First-principles data

Within optB88-vdW, Lu2TeS in R-3m is found to have a volume of the conventional unit cell (hexagonal axes, 12 atoms) of 279.7 Å³. Within HSE, Bi2 Rh2 S1 Se1 in #4 is found to have a volume of the conventional unit cell of 240.6 Å³, a number of atoms in the cell of 12 and a volume per atom of 20.05 Å³. Within GGA-PBEsol, MoCrB8 in P-1 is found to have a volume of the conventional unit cell (Z = 1) of 78.61 Å³ and a volume per atom of 7.861 Å³. Within r²SCAN-L, YAuAgIn in F-43m is found to have a volume of the conventional unit cell (16 atoms) of 339.7 Å³ and a volume per atom of 21.23 Å³. Within GGA-PBE, C1 Li1 Ni3 in #221 is found to have a volume of the conventional unit cell of 52.95 Å³, a number of atoms in the cell of 5 and a volume per atom of 10.59 Å³. Cd1 Cu2 Ti6 in #69 was studied in GGA-PBEsol, where its volume of the conventional unit cell (Z = 4) equals 568.2 Å³. Al1 As3 Ga1 In2 P1 in #25 was studied in r²SCAN, where its volume of the conventional unit cell equals 198.6 Å³, its number of formula units Z equals 1 and its volume per atom equals 24.83 Å³. B20 CoGe was studied in r²SCAN, where its volume of the conventional unit cell equals 96.56 Å³ and its number of atoms in the cell equals 8.